MgGaRhO₄ (Imma, #74), n-type carriers by r2SCAN + SOC (remark: The undoped crystal's own electrons and holes change the coefficient by 10 μV/K or more up to 10¹⁸ per cm³ at 900 K, and the second set's often at heavier doping and lower temperature too. Those values hang on the gap, and on giving electrons and holes the same relaxation time. r2SCAN usually makes a gap too narrow. HSE06 gives these bands a gap of 2.60 eV) → maximum S²σ/τ at 300 K for abs(S) ≥ 100 μV/K 3.1 ×10¹⁰ W/(m K² s), maximum S²σ/τ at 600 K for abs(S) ≥ 100 μV/K 33 ×10¹⁰ W/(m K² s)
LaYO2Te (I4mm), electrons by r2SCAN + SOC → highest power factor normalised by the relaxation time at 300 K 13 ×10¹⁰ W/(m K² s), highest power factor normalised by the relaxation time at 600 K 25 ×10¹⁰ W/(m K² s), highest power factor normalised by the relaxation time at 900 K 35 ×10¹⁰ W/(m K² s)
GaSiO₃ (P3̄1m, #162), n-type carriers by HSE06 + SOC → maximum S²σ/τ at 300 K for abs(S) ≥ 100 μV/K 2.6 ×10¹⁰ W/(m K² s), maximum S²σ/τ at 600 K for abs(S) ≥ 100 μV/K 27 ×10¹⁰ W/(m K² s)
Y2CH2 (P-3m1), holes by r2SCAN + SOC (remark: The undoped crystal's own electrons and holes change the coefficient by 10 μV/K or more up to 10²⁰ per cm³ at 300 K, up to 10²⁰ at 600 K and up to 10²⁰ at 900 K, and the second set's often at heavier doping and lower temperature too. Those values, of which some even have their sign reversed, hang on the overlap, and on giving electrons and holes the same relaxation time. r2SCAN can close a real gap. HSE06 gives these bands no gap) → highest power factor normalised by the relaxation time at 300 K 0.55 ×10¹⁰ W/(m K² s), highest power factor normalised by the relaxation time at 600 K 1.5 ×10¹⁰ W/(m K² s), highest power factor normalised by the relaxation time at 900 K 2.6 ×10¹⁰ W/(m K² s)
AgGaAl₄S₈ (P4̄2m, #111), mobile holes (h⁺) by HSE06 + SOC → highest power factor normalised by the relaxation time at 300 K 17 ×10¹⁰ W/(m K² s), highest power factor normalised by the relaxation time at 600 K 33 ×10¹⁰ W/(m K² s), highest power factor normalised by the relaxation time at 900 K 45 ×10¹⁰ W/(m K² s)
SrB₂O₄ (P2₁/c, #14), mobile holes (h⁺) by HSE06 + SOC (remark: The holes are so heavy that they may hop rather than move in bands, which the calculation assumes) → highest power factor normalised by the relaxation time at 300 K 12 ×10¹⁰ W/(m K² s), highest power factor normalised by the relaxation time at 600 K 13 ×10¹⁰ W/(m K² s), highest power factor normalised by the relaxation time at 900 K 13 ×10¹⁰ W/(m K² s)
Mg₃Ta₆O₁₁ (P3̄m1, #164), n-type carriers by HSE06 + SOC → highest power factor normalised by the relaxation time at 300 K 15 ×10¹⁰ W/(m K² s), highest power factor normalised by the relaxation time at 600 K 25 ×10¹⁰ W/(m K² s), highest power factor normalised by the relaxation time at 900 K 31 ×10¹⁰ W/(m K² s)
In₂GeSe (I4̄2d, #122), mobile holes (h⁺) by HSE06 + SOC → highest power factor normalised by the relaxation time at 300 K 15 ×10¹⁰ W/(m K² s), highest power factor normalised by the relaxation time at 600 K 41 ×10¹⁰ W/(m K² s), highest power factor normalised by the relaxation time at 900 K 63 ×10¹⁰ W/(m K² s)